Calculated properties

Crystal	Symmetry	Case	Functional	Result
Hf6Fe16Si7	Fm-3m	-	PBEsol+DMFT at 600 K with a fixed double counting	magnetic-ion share of the DMFT DOS at the gap edge where that share is smaller (0 if gapless or if a wide band sets the gap) 0.00 %
MnCoRhGa	F-43m	-	PBEsol+DMFT at 600 K with a fixed double counting	magnetic-ion share of the DMFT DOS at the gap edge where that share is smaller (0 if gapless or if a wide band sets the gap) 0.00 %
FeGa	Pmna	-	PBEsol+DMFT at 600 K with a fixed double counting	magnetic-ion share of the DMFT DOS at the gap edge where that share is smaller (0 if gapless or if a wide band sets the gap) 0.00 %; average long-lived magnetic moment of the Fe atoms from DMFT 1.56 μ_B
iron digermanide	Cmce	double counting: fixed, bands: pbesol, kelvin: 600	PBEsol+DMFT at 600 K with a fixed double counting	magnetic-ion share of the DMFT DOS at the gap edge where that share is smaller (0 if gapless or if a wide band sets the gap) 0.00 %